Simulation summary

We ran r2SCAN+rVV10 on Y7RuI12 [R-3] and found that its ΔE$_{hull}$ is 0.0 meV/atom, its cohesion energy is 4.14 eV/atom, its electronic density of states at the Fermi level N(E$_F$) is 0.25 per eV per atom, its bare linear specific-heat coefficient γ$_b$ is 12.0 mJ/(mol K²), its density ρ is 5.05 g/cm³ and its energy of formation including the spin-orbit interaction is -1.397 eV/atom.
We ran PBEsol+DMFT on tetragonal titanium monosilicide (TiSi) [P4/mmm] and found that its electronic specific heat coefficient is 2.714 mJ/(mol K²).
We ran DFT-r2SCAN on Zr4PdPt [P4/mcc] and found that its ΔE$_{hull}$ is 7 meV/atom, its cohesion energy is 6.07 eV/atom, its electronic density of states at the Fermi level N(E$_F$) is 1.03 per eV per atom, its bare linear specific-heat coefficient γ$_b$ is 14.58 mJ/(mol K²), its density ρ is 9.11 g/cm³ and its energy of formation including the spin-orbit interaction is -0.652 eV/atom.
We ran DFT-r2SCAN on a-Co–Fe–B (59 at.% Co, 15 at.% Fe and 26 at.% B) (remark: a learned potential made the glass) and found that its vibrational contribution to the entropy at 300 K is 2.84 k_B per atom and its zero-point energy is 53.1 meV/atom.
When Ni2FeNbO6 [R3] is calculated with r2SCAN+U, the heat capacity C$_v$ at 50 K is 19 J/(mol K), the heat capacity C$_v$ at 100 K is 70 J/(mol K), the heat capacity C$_v$ at 200 K is 151 J/(mol K), the heat capacity C$_v$ at 298 K is 192 J/(mol K), the heat capacity C$_v$ at 600 K is 232 J/(mol K) and the heat capacity C$_v$ at 1000 K is 243 J/(mol K).
When triclinic sodium persulphate (Na$_2$S$_2$O$_8$) [P$\bar{1}$] is calculated with DFT-r2SCAN, the heat capacity C$_v$ at 50 K is 48 J/(mol K), the heat capacity C$_v$ at 100 K is 102 J/(mol K), the heat capacity C$_v$ at 200 K is 163 J/(mol K), the heat capacity C$_v$ at 298 K is 200 J/(mol K), the heat capacity C$_v$ at 600 K is 258 J/(mol K) and the heat capacity C$_v$ at 1000 K is 282 J/(mol K).
We ran PBEsol+DMFT on trigonal dicobalt carbide (Co$_2$C) [P$\bar{3}$1m] and found that its electronic specific heat coefficient is 10.203 mJ/(mol K²).
When Sr2PtGa3 [P-6m2] is calculated with DFT-r2SCAN, the ΔE$_{hull}$ is 21 meV/atom, the cohesion energy is 3.70 eV/atom, the electronic density of states at the Fermi level N(E$_F$) is 0.59 per eV per atom, the bare linear specific-heat coefficient γ$_b$ is 8.34 mJ/(mol K²), the density ρ is 6.40 g/cm³ and the energy of formation including the spin-orbit interaction is -0.727 eV/atom.
When amorphous Sb39Ge21Se40 is calculated with r2SCAN+rVV10 (remark: a learned potential made the glass), the vibrational contribution to the entropy at 300 K is 5.21 k_B per atom and the zero-point energy is 23.3 meV/atom.
When trigonal BaInCrF$_6$ [P3m1] is calculated with r2SCAN+U, the phonon entropy S$_{ph}$(50 K) is 38.7 J/(mol K), the phonon entropy S$_{ph}$(100 K) is 101.7 J/(mol K), the phonon entropy S$_{ph}$(200 K) is 204.3 J/(mol K), the phonon entropy S$_{ph}$(298 K) is 278.1 J/(mol K), the phonon entropy S$_{ph}$(600 K) is 423.9 J/(mol K) and the phonon entropy S$_{ph}$(1000 K) is 535.5 J/(mol K).
We ran DFT-r2SCAN on W3Co3N [Fd-3m] and found that its ΔE$_{hull}$ is 81 meV/atom, its cohesion energy is 6.18 eV/atom, its electronic density of states at the Fermi level N(E$_F$) is 0.58 per eV per atom, its bare linear specific-heat coefficient γ$_b$ is 9.66 mJ/(mol K²), its density ρ is 14.82 g/cm³ and its energy of formation including the spin-orbit interaction is -0.041 eV/atom.
When monoclinic Ca$_7$Si$_3$N$_2$ [P2/m] is calculated with DFT-r2SCAN, the ΔE$_{hull}$ is 80 meV/atom, the cohesion energy is 3.91 eV/atom, the electronic density of states at the Fermi level N(E$_F$) is 0.18 per eV per atom, the bare linear specific-heat coefficient γ$_b$ is 5.0 mJ/(mol K²) and the density ρ is 2.46 g/cm³.
When hexagonal Y$_6$AlSi$_2$ [P$\bar{6}$2m] is calculated with r2SCAN, harmonic, the ratio of the frequencies just above and just below the lowest phonon gap in r2SCAN (1 for a gapless spectrum) is 1.3, the zero-point vibrational energy (ZPVE) from the r2SCAN meta-GGA is 28.6 meV/atom, the vib. entropy (298 K, r2SCAN) is 319.5 J/(mol K) and the volumetric heat capacity at 298 K in the harmonic approximation (r2SCAN) is 1.492 MJ/(m³·K).
We ran PBEsol+DMFT on cubic Ti$_7$Te [Fm$\bar{3}$m] and found that its electronic specific heat coefficient is 32.328 mJ/(mol K²).
We ran PBEsol+DMFT on the (100) surface plane of tetragonal LaCoNiP$_2$ [I$\bar{4}$m2] (3.8 Å thick layer) and found that its electronic specific heat coefficient is 8.940 mJ/(mol K²).
We ran DFT-r2SCAN on orthorhombic VMoAs$_2$ [Pmc2$_1$] and found that its ΔE$_{hull}$ is 36 meV/atom, its cohesion energy is 4.46 eV/atom, its electronic density of states at the Fermi level N(E$_F$) is 0.37 per eV per atom, its bare linear specific-heat coefficient γ$_b$ is 3.44 mJ/(mol K²) and its density ρ is 7.71 g/cm³.
We ran DFT-r2SCAN on tetragonal MgNbPd$_6$ [P4/mmm] and found that its ΔE$_{hull}$ is 0.0 meV/atom, its cohesion energy is 4.61 eV/atom, its electronic density of states at the Fermi level N(E$_F$) is 0.36 per eV per atom, its bare linear specific-heat coefficient γ$_b$ is 6.80 mJ/(mol K²) and its density ρ is 10.31 g/cm³.
We ran PBEsol+DMFT on orthorhombic Co$_5$NiSn$_6$ [Cmmm] (in the Co$_5$NiAl$_6$ lattice) and found that its electronic specific heat coefficient is 17.72 mJ/(mol K²).
We ran DFT-r2SCAN on orthorhombic Ca$_2$Ag$_3$Al [Fmmm] and found that its ΔE$_{hull}$ is 69 meV/atom, its cohesion energy is 2.98 eV/atom, its electronic density of states at the Fermi level N(E$_F$) is 0.65 per eV per atom, its bare linear specific-heat coefficient γ$_b$ is 9.18 mJ/(mol K²) and its density ρ is 5.14 g/cm³.
We ran DFT-r2SCAN on trigonal AgMnSe$_2$ [P3m1] and found that its ΔE$_{hull}$ is 36 meV/atom, its cohesion energy is 3.29 eV/atom, its electronic density of states at the Fermi level N(E$_F$) is 0.40 per eV per atom, its bare linear specific-heat coefficient γ$_b$ is 3.72 mJ/(mol K²) and its density ρ is 6.12 g/cm³.
When tetragonal Ca$_4$LaSe$_5$ [I4/mmm] is calculated with r2SCAN+rVV10, the ΔE$_{hull}$ is 26 meV/atom, the cohesion energy is 4.96 eV/atom, the electronic density of states at the Fermi level N(E$_F$) is 0.17 per eV per atom, the bare linear specific-heat coefficient γ$_b$ is 3.9 mJ/(mol K²) and the density ρ is 4.37 g/cm³.
When monoclinic Sc$_3$Ti$_3$In$_2$ [Pm] is calculated with DFT-r2SCAN, the ΔE$_{hull}$ is 34 meV/atom, the cohesion energy is 4.15 eV/atom, the electronic density of states at the Fermi level N(E$_F$) is 0.48 per eV per atom, the bare linear specific-heat coefficient γ$_b$ is 9.04 mJ/(mol K²) and the density ρ is 5.04 g/cm³.
We ran DFT-r2SCAN on YMg5Pd6 [P2/m] and found that its ΔE$_{hull}$ is 24 meV/atom, its cohesion energy is 3.83 eV/atom, its electronic density of states at the Fermi level N(E$_F$) is 0.41 per eV per atom, its bare linear specific-heat coefficient γ$_b$ is 11.5 mJ/(mol K²) and its density ρ is 7.00 g/cm³.
When tetragonal Ba$_2$MgAu$_4$Sb$_3$ [P$\bar{4}$m2] is calculated with r2SCAN+rVV10, the ΔE$_{hull}$ is 91 meV/atom, the cohesion energy is 3.69 eV/atom, the electronic density of states at the Fermi level N(E$_F$) is 0.33 per eV per atom, the bare linear specific-heat coefficient γ$_b$ is 7.8 mJ/(mol K²), the density ρ is 9.40 g/cm³ and the energy of formation including the spin-orbit interaction is -0.699 eV/atom.
We ran DFT-r2SCAN on Au-substituted Ni$_3$Sn (9 of 18 Ni sites) (remark: it fails the test of stability) and found that its relative formation volume ΔV$_f$/V$_{elements}$ is -8.68 %, its formation energy relative to the pure elements is -0.0364 eV/atom and its formation energy relative to competing phases is 0.13 eV/atom.
We ran DFT-r2SCAN on monoclinic CoInCrS$_3$ [P2$_1$/m] and found that its heat capacity C$_v$ at 50 K is 40.8 J/(mol K), its heat capacity C$_v$ at 100 K is 81.6 J/(mol K), its heat capacity C$_v$ at 200 K is 123.0 J/(mol K), its heat capacity C$_v$ at 298 K is 136.8 J/(mol K), its heat capacity C$_v$ at 600 K is 146.4 J/(mol K) and its heat capacity C$_v$ at 1000 K is 148.2 J/(mol K).
When tetragonal YPt$_2$Zn$_9$ [I4$_1$/amd] is calculated with DFT-r2SCAN, the ΔE$_{hull}$ is 22 meV/atom, the cohesion energy is 2.84 eV/atom, the electronic density of states at the Fermi level N(E$_F$) is 0.43 per eV per atom, the bare linear specific-heat coefficient γ$_b$ is 12.1 mJ/(mol K²), the density ρ is 9.49 g/cm³ and the energy of formation including the spin-orbit interaction is -0.437 eV/atom.
When rhombohedral Ag$_3$AuO$_2$ [R$\bar{3}$m] is calculated with DFT-r2SCAN, the phonon entropy S$_{ph}$(50 K) is 66.0 J/(mol K), the phonon entropy S$_{ph}$(100 K) is 122.4 J/(mol K), the phonon entropy S$_{ph}$(200 K) is 193.2 J/(mol K), the phonon entropy S$_{ph}$(298 K) is 241.8 J/(mol K), the phonon entropy S$_{ph}$(600 K) is 338.4 J/(mol K) and the phonon entropy S$_{ph}$(1000 K) is 412.8 J/(mol K).
When Zr2V2C3 [C2/m] is calculated with r2SCAN, harmonic, the ratio of the frequencies just above and just below the lowest phonon gap in r2SCAN (1 for a gapless spectrum) is 1.33, the zero-point vibrational energy (ZPVE) from the r2SCAN meta-GGA is 73.2 meV/atom and the vib. entropy (298 K, r2SCAN) is 113.4 J/(mol K).
When hexagonal Zr$_4$AuInC$_2$ [P$\bar{6}$m2] is calculated with DFT-r2SCAN, the ΔE$_{hull}$ is 51 meV/atom, the cohesion energy is 6.27 eV/atom, the electronic density of states at the Fermi level N(E$_F$) is 0.50 per eV per atom, the bare linear specific-heat coefficient γ$_b$ is 9.36 mJ/(mol K²), the density ρ is 8.21 g/cm³ and the energy of formation including the spin-orbit interaction is -0.797 eV/atom.
When trigonal Ta$_2$Ti$_3$C$_2$N$_3$ [P3m1] is calculated with PBEsol+DMFT, the electronic specific heat coefficient is 21.36 mJ/(mol K²).
We ran PBEsol+DMFT on tetragonal MgCoGa [P4/nmm] and found that its electronic specific heat coefficient is 2.766 mJ/(mol K²).